We ran DFT (PBEsol) on Zr2ZnSi2 (zirconium zinc silicide) (C2/c) and found that its cell volume is 328.4 Å³ and its number of formula units Z is 4.
When NaLiGa2S4 (sodium lithium gallium sulfide) (I-4) is calculated with HSEsol, the cell volume is 340.2 Å³ and the number of formula units Z is 2.
We ran DFT (r2SCAN) on Pb3S2BrCl (Cm) and found that its cell volume (14 atoms) is 459.3 Å³ and its volume per atom is 32.80 Å³.
When CuCdScO3 (R3m) is calculated with r²SCAN+rVV10, the cell volume (hexagonal axes, Z = 3) is 234.2 Å³ and the volume per atom is 13.01 Å³.
When the Lu-Co-Au compound LuCo4Au (F-43m) is calculated with mBEEF, the cell volume is 330.9 Å³, the number of atoms in the cell is 24 and the volume per atom is 13.79 Å³.
We ran DFT (PBEsol) on CsSc20S22 (cesium scandium sulfide) (Pmm2) and found that its cell volume is 809.3 Å³, its number of atoms in the cell is 43 and its volume per atom is 18.82 Å³.
We ran DFT (r2SCAN) on Cu6ZnSn (P-1) and found that its cell volume (80 atoms) is 1139 Å³ and its volume per atom is 14.24 Å³.
When Sr2MgTeO6 (C2/m) is calculated with DFT (PBEsol), the cell volume (Z = 2) is 248.6 Å³.
When CaLaSe2 (calcium lanthanum selenide) (P4/mmm) is calculated with PET-MAD-S 1.6 (machine-learned potential), the cell volume is 109.5 Å³ and the number of formula units Z is 1.
When ZrCu2Si2 (zirconium copper silicide) (I4/mmm) is calculated with r²SCAN+rVV10, the cell volume (Z = 2) is 141.4 Å³.
When Mo3W5N8 (molybdenum tungsten nitride) (C2/m) is calculated with DFT (PBEsol), the cell volume is 317.2 Å³, the number of atoms in the cell is 32 and the volume per atom is 9.912 Å³.
When C7H6Cu2I2N2 (P21/c) is calculated with r²SCAN+rVV10, the cell volume is 994.8 Å³ and the number of formula units Z is 4.
When Ti6MoAlC4 (titanium molybdenum aluminum carbide) (P-6m2) is calculated with DFT (r2SCAN), the cell volume (12 atoms) is 150.5 Å³.
We ran DFT (r2SCAN) on ThHfON2 (Pnma) and found that its cell volume (Z = 4) is 276.6 Å³ and its volume per atom is 13.83 Å³.
When Hf3B2N2 (R-3m) is calculated with DFT (r2SCAN), the cell volume (hexagonal axes) is 228.7 Å³ and the number of atoms in the cell is 21.
We ran r²SCAN+rVV10 on Be4P2Te (P42/nmc) and found that its cell volume (14 atoms) is 218.4 Å³.